Computed values

FrKTiCl6 in F-43m was studied in PET-MAD-S 1.6 (machine-learned potential), where its lowest zone-center optical phonon frequency (negative if imaginary) equals 37.28 cm-1.
BaPtP in P-6m2 was studied in r2SCAN meta-GGA, where its density of states at the Fermi level with spin-orbit coupling equals 0.52 per eV per atom.
Within r2SCAN meta-GGA, HfNiPb in F-43m is found to have a cell volume per atom of 19.5 Å^3/atom.
Within r2SCAN+rVV10 with HSE06 band edges, a vacant Bi site (Va_Bi) in Bi3InTe6 in R3m (3a position with (x, y, z) = (0, 0, 0.1)) (remark: further charges may be stable) is found to have a (3-/+) level relative to the valence band maximum of 0.26 eV and a (3-/+) level's depth below the conduction band minimum of 0.23 eV.
Within HISS, WPd3 in I4/mmm is found to have a computed band-gap energy of 0.00 eV.
La2Ag2O2TeSe in P4mm was studied in r2SCAN meta-GGA, where its band gap pressure coefficient equals 41.6 meV/GPa, its computed bandgap volume deformation potential αV equals -2.85 eV, its computed derivative of the smallest direct gap with respect to ln V equals -2.85 eV and its incompressibility K equals 68.6 GPa.
Within GW (G0W0@r2SCAN), KAlTe2 in I4/mcm (start: r²SCAN) is found to have a computed band-gap energy of 3.08 eV.
SrPd3Si5 in Pmmn was studied in r2SCAN meta-GGA, where its net magnetic moment μ equals 0.00 Bohr magnetons per atom.
iron ludwigite (Fe3O2(BO3)) in Pbam was studied in r2SCAN+U, where its average QTAIM charge of Fe equals 1.63 e, its average QTAIM charge of B equals 2.41 e and its average QTAIM charge of O equals -1.46 e.
Within r2SCAN+rVV10 shifted to the HSE06 gap, C5H5NICl in P-1 is found to have a refractive index in the long-wavelength limit of 1.86, a high-frequency relative permittivity of 3.47, an index of refraction at 589 nm of 1.94, a long-wavelength Δn of 0.389, a birefringence Δn at 589 nm of 0.439 and an Abbe number (νd) of 13.
Ti6PdAu in Pm-3 was studied in DFT (PBEsol), where its average energy of a set of vacancies equals 2.54 eV.
Within r2SCAN+SOC, CaSn2S3 in I4/mmm (remark: The undoped crystal's own electrons and holes change the coefficient by 10 μV/K or more up to 10¹⁹ per cm³ at 600 K and up to 10¹⁹ at 900 K, and the second set's often at heavier doping and lower temperature too. Those values hang on the gap, and on giving electrons and holes the same relaxation time. r2SCAN usually makes a gap too narrow. HSE06 gives these bands a gap of 0.47 eV) is found to have an intrinsic Saa(300 K) of 161 μV K⁻¹, an intrinsic Saa(600 K) of 92 μV K⁻¹, an intrinsic Saa(900 K) of 69 μV K⁻¹, an undoped c-axis Seebeck coefficient at 300 K of 304 μV K⁻¹ and an undoped c-axis Seebeck coefficient at 600 K of 83 μV K⁻¹.
Within r2SCAN meta-GGA, MnRh3Ge2 in P63/mmc is found to have a real part ε1 of the complex permittivity for 633 nm light of -2.2 and an ε″(633 nm) of 20.
Within HSE06 hybrid DFT, BeZnTe2 in I-42d is found to have a computed minimum direct band gap of 2.854 eV and a direction-averaged hole mass mh (harmonic mean) of 0.271 mₑ.
Within r2SCAN+rVV10 shifted to the HSE06 gap, KZnPuSe3 in Cmcm is found to have a refractive index in the long-wavelength limit of 2.28, a high-frequency relative permittivity of 5.18, an index of refraction at 589 nm of 2.42, a long-wavelength Δn of 0.191, a birefringence Δn at 589 nm of 0.308 and a direct-transition absorption onset at α = 1 × 10⁴ cm⁻¹ of 2.62 eV.
Within DFT (PBEsol), TiNi2Cu (110) in P4/mmm (film 10.7 angstroms in thickness) is found to have a surface energy of 1.92 J/m^2.
Within HSE06 hybrid DFT, Ti3NiN in Cmcm (using the Zr3NiN cell parameters) is found to have a lowest zone-center optical phonon frequency (negative if imaginary) of 73.86 cm-1.
SrCoOSe in P63mc was studied in r2SCAN meta-GGA, where its largest phonon frequency in the Brillouin zone equals 640 cm-1, its ⟨ωph⟩ equals 210 cm-1, its Debye temperature from the mean phonon frequency equals 403 K, its largest phonon DOS gap equals 162 cm-1, its vibrational zero-point energy equals 39.1 meV atom⁻¹ and its constant-volume specific heat (Cv, 298 K) equals 0.371 J/(g K).
Valence-band holes in CuAuIn2Se4 in I-42m was studied in r2SCAN+SOC (remark: The undoped crystal's own electrons and holes change the coefficient by 10 μV/K or more up to 10¹⁹ per cm³ at 300 K, up to 10²⁰ at 600 K and up to 10²⁰ at 900 K, and the second set's often at heavier doping and lower temperature too. Those values, of which some even have their sign reversed, hang on the gap, and on giving electrons and holes the same relaxation time. r2SCAN usually makes a gap too narrow. HSE06 gives these bands a gap of 0.22 eV), where its maximum power factor per unit relaxation time (PF/τ) for Seebeck magnitudes ≥ 100 μV/K at 300 K equals 12 ×10¹⁰ W/(m K² s).
MnNiCuAl in F-43m was studied in r2SCAN meta-GGA, where its reflectance at a wavelength of 450 nm equals 42 %, its reflectance at a wavelength of 550 nm equals 45 %, its reflectance at a wavelength of 633 nm equals 48 % and its reflectance at a wavelength of 650 nm equals 49 %.
KLiGeO3 in Cmcm was studied in r2SCAN shifted to the HSE06 gap, where its refractive index n along [100] at λ = 589 nm equals 1.71, its refractive index along the b axis at 589 nm equals 1.71 and its refractive index along the c axis at 589 nm equals 1.76.
Ba3Ir4Ge16 in I4/mmm was studied in r2SCAN meta-GGA, where its distance between nearest germanium atoms equals 2.49 Å, its minimum iridium–germanium bond distance d_min equals 2.49 Å and its minimum barium–germanium bond distance d_min equals 3.49 Å.
Within r2SCAN meta-GGA, Zn2GaAsO6 in C2/c is found to have an electron effective mass along an axis tilted 9 degrees from [101] of 0.28 mₑ and an electron effective mass perpendicular to that direction of 0.27 mₑ.
AuScTe2 in P-421m was studied in r2SCAN+rVV10 and r2SCAN, where its Fröhlich coupling constant α for electrons equals 0.342, its Eb (electron polaron) equals 7.7 meV, its electron-polaron mass m_pol equals 0.42 mₑ, its αh equals 0.283, its binding energy of the hole polaron equals 6.2 meV and its polaron effective mass mp* (holes) equals 0.31 mₑ.
Within r2SCAN meta-GGA, Bi4NbO8Br in Pbcn is found to have an energy above the hull (EAH) of 0.0 meV atom⁻¹, a cohesion energy of 4.57 eV per atom, a mass per unit volume of 8.34 g/cm3 and a ΔHf (incl. SOC) of -1.613 eV per atom.
Within r2SCAN+U, FeSnSbO6 in P42nm is found to have an electron density-of-states effective mass of 9.6 mₑ, a conduction-band effective DOS at 300 K of 7.4e+20 cm⁻³, a gap to the next-higher conduction band in the same spin channel of 0.00 eV, a hole effective mass mp* of 1.7 mₑ, a hole density-of-states effective mass of 1.6 mₑ and an effective density of states in the valence band at 300 K of 5.2e+19 cm⁻³.
Within r2SCAN+rVV10, C10H14O3 in P21 is found to have an electron density-of-states effective mass of 9.2 mₑ, a conduction-band effective DOS at 300 K of 7e+20 cm⁻³, a spacing of the two lowest CBs of 0.07 eV, a hole effective mass mp* of 15 mₑ, a hole density-of-states effective mass of 9.1 mₑ and an effective density of states in the valence band at 300 K of 6.9e+20 cm⁻³.
Within r2SCAN meta-GGA, TiNi14Sn in P4/mmm is found to have a DOS at EF of 1.12 per eV per atom.
Within r2SCAN meta-GGA, LaCuGa3 (101) in I4mm (terminated by half a plane of La, with Ga and Cu beneath and, on the other side, terminated by half a plane of La, with Ga and Ga beneath) is found to have an average surface energy of 1.31 J/m^2 and a mean direction-averaged surface stress (tensile positive) of 1.2 N/m.
Hf2PdNi3Al2 in P3m1 (under uniaxial strain of -0.5% in the [11-20] direction) was studied in DFT (PBEsol), where its cell volume per atom equals 14.6 Å^3/atom.
Y6C2ON2 in C2/m was studied in r2SCAN meta-GGA, where its 400–700 nm absorption cross section per volume of a sphere in water in the small-particle limit equals 16 μm²/μm³ and its 700–1350 nm absorption cross section per volume of a sphere in water in the small-particle limit equals 6.9 μm²/μm³.
MnIn2Cl2F2 in C2/m was studied in r2SCAN+U+rVV10 shifted to the HSE06 gap, where its refractive index at 589 nm at 48° to the c axis equals 2.09, its refractive index n at 31° from [100] (λ = 589 nm) equals 2.31 and its refractive index along the b axis at 589 nm equals 2.47.